Computed values

Compound  Symmetry  System  Method  Remark  Result  experimental value
Mn2As (dimanganese arsenide)  P4/nmm, no. 129  uniaxial strain ∥ [100]: +2%  r²SCAN  without LO-TO splitting  highest zone-center phonon frequency 263 cm⁻¹  -
Ca3Ge5  P-62m, no. 189  -  r²SCAN  -  elastic constant (C11) 90.1 GPa; elastic constant (C12) 22.2 GPa; elastic constant (C13) 22.6 GPa; elastic constant (C33) 99.3 GPa; elastic constant (C44) 33.6 GPa  -
amorphous Si32Ge9Se59  -  -  r2SCAN with HSE06's shift  a learned potential made the glass; this method failed a lab check: Tauc gap, between like materials  calculated Tauc gap 2.053 eV  -
(H3O)2SnF6·2H2O  P21/c, no. 14  -  r2SCAN+rVV10  -  volume 10.0 Å³ per atom  -
ordered Zr0.5Ti0.5  Amm2, no. 38  -  r²SCAN  -  interband ε2 (0.5 eV) 91; interband ε2 (0.75 eV) 69; interband ε2 (1 eV) 55; interband ε2 (1.25 eV) 43; interband ε2 (1.5 eV) 34; interband ε2 (2 eV) 26  -
Rh5Cu2GaB2  P4/mbm, no. 127  -  r²SCAN  -  unscreened plasma energy of free electrons 4.25 eV; least unscreened plasma energy over polarisations 2.92 eV; lowest plasmon 15.99 eV; plasmonic quality −ε1/ε2 at 633 nm 0.05; sunlight absorbed by an opaque piece 39 %; daylight through a 10 nm film 27 %  -
Sc3GaO4  P-3m1  -  r²SCAN  -  net magnetic moment 0.00 μB per atom  -
Hf3AlB8  P6/mmm, no. 191  -  r²SCAN  -  permittivity at 633 nm (ε1) 4.2; permittivity at 633 nm (ε2) 19  -
Rb2Li2ZrTe4  C2, no. 5  neutral zirconium antisite on the lithium site (site 2 of 2), periodic cell with 36 atoms  GGA-PBEsol  doubtful  calculated widest gap near the Fermi level 0.667 eV  -
In2AlPAs2  Cm, no. 8  -  r²SCAN  doubtful  static dielectric constant 12.6  -
Cmc21 K2S3 (110)/P21/m V2O5 (001) heterojunction  -  -  r2SCAN+rVV10 with HSE06 band edges  -  valence offset (film less substrate) 1.95 eV; conduction offset (film less substrate) 1.49 eV  -
SrRuO3 (SRO)  Cm, no. 8  -  GW (G0W0@HSE06)  -  calculated band gap 1.13 eV  SrRuO3 (phase not stated): band gap 0 eV (metallic, no gap)